At the r²SCAN level, Hf₃Al₂N (P4₁32) shows a Hf 5d projected DOS at the Fermi level (states/eV per Hf atom) of 0.91, an Al 3p projected DOS at the Fermi level (states/eV per Al atom) of 0.18 and a N 2p projected DOS at the Fermi level (states/eV per N atom) of 0.096.
At the r²SCAN level, La₂Cu₄Ga₃Al (P4̄m2) shows a La 5d projected DOS at the Fermi level (states/eV per La atom) of 1.03, a La 4f projected DOS at the Fermi level (states/eV per La atom) of 0.082, a Cu 3d projected DOS at the Fermi level (states/eV per Cu atom) of 0.15, a Ga 4s projected DOS at the Fermi level (states/eV per Ga atom) of 0.035, a Ga 4p projected DOS at the Fermi level (states/eV per Ga atom) of 0.63 and an Al 3p projected DOS at the Fermi level (states/eV per Al atom) of 0.48.
According to r²SCAN, Pt₂RhAl (Cmmm) has a Pt 5d projected DOS at the Fermi level (states/eV per Pt atom) of 0.55, a Rh 4d projected DOS at the Fermi level (states/eV per Rh atom) of 1.19 and an Al 3p projected DOS at the Fermi level (states/eV per Al atom) of 0.091.
At the r²SCAN level, Co4IrS8 (C2/m) shows a Co 3d projected DOS at the Fermi level (states/eV per Co atom) of 0.13, an Ir 5d projected DOS at the Fermi level (states/eV per Ir atom) of 0.059 and a S 3p projected DOS at the Fermi level (states/eV per S atom) of 0.096.
According to r²SCAN, Sc2Pd8Au (C2/m) has a Sc 3d projected DOS at the Fermi level (states/eV per Sc atom) of 0.27, a Pd 4d projected DOS at the Fermi level (states/eV per Pd atom) of 0.22 and an Au 5d projected DOS at the Fermi level (states/eV per Au atom) of 0.12.
According to r2SCAN+rVV10, Y4BiAs3 (P63/mmc) has an Y 4d projected DOS at the Fermi level (states/eV per Y atom) of 0.26, a Bi 6s projected DOS at the Fermi level (states/eV per Bi atom) of 0.002, a Bi 6p projected DOS at the Fermi level (states/eV per Bi atom) of 0.39, an As 4s projected DOS at the Fermi level (states/eV per As atom) of 0.001 and an As 4p projected DOS at the Fermi level (states/eV per As atom) of 0.044.
According to r2SCAN+rVV10, BiSnSe3 (P21/m) has a Bi 6s projected DOS at the Fermi level (states/eV per Bi atom) of 0.029, a Bi 6p projected DOS at the Fermi level (states/eV per Bi atom) of 0.12, a Sn 5s projected DOS at the Fermi level (states/eV per Sn atom) of 0.40, a Sn 5p projected DOS at the Fermi level (states/eV per Sn atom) of 0.033 and a Se 4p projected DOS at the Fermi level (states/eV per Se atom) of 0.32.
At the r²SCAN level, CuAg2Au2Zn (Pmc21) shows a Cu 3d projected DOS at the Fermi level (states/eV per Cu atom) of 0.079, an Ag 4d projected DOS at the Fermi level (states/eV per Ag atom) of 0.035, an Au 5d projected DOS at the Fermi level (states/eV per Au atom) of 0.057 and a Zn 3d projected DOS at the Fermi level (states/eV per Zn atom) of 0.005.